DFT results

## wurtzite GaAs
PBEsol results
unit cell volume (Z = 2): 90.76 Å³
volume per atom: 22.69 Å³

## YCoMnO5 in P-1, triclinic
r2SCAN+U results
unit cell volume (Z = 2): 186.1 Å³

## ReIr in P-6m2, hexagonal
r2SCAN results
unit cell volume (2 atoms): 28.66 Å³

## Sr2Au5Sn3 in Ibam, orthorhombic
r2SCAN results
unit cell volume (40 atoms): 980.0 Å³

## CoCuSb3 in P63mc
MACE-MPA-0 (machine-learned potential) results
unit cell volume: 206.5 Å³
number of formula units Z: 2
volume per atom: 20.65 Å³

## Pd3Zn4 in Immm, orthorhombic
r2SCAN results
unit cell volume (14 atoms): 194.9 Å³
volume per atom: 13.92 Å³

## K4TeSe in P4/mmm
PBEsol+D3(BJ) results
unit cell volume: 225.9 Å³
number of formula units Z: 1

## In4AlAsSb4 in R3m, rhombohedral
PET-MAD-S 1.6 (machine-learned potential) results
unit cell volume (hexagonal axes): 973.1 Å³
number of formula units Z: 3